crystal & symmetry & theory & formation energy [eV per atom] \\
\hline
KEuPSe4 & P21/m & PBE0 & -1.13 \\
monoclinic Nb$_{4}$Co$_{3}$Ni$_{3}$Al$_{2}$ & Pm, no. 6 & PBEsol & -0.35 \\
cubic FeCo$_{3}$Ga$_{4}$ & Im$\bar{3}$m, no. 229 & PBEsol & -0.30 \\
monoclinic La$_{2}$O$_{2}$(SO$_{4}$) & C2/c, no. 15 & HSEsol & -2.93 \\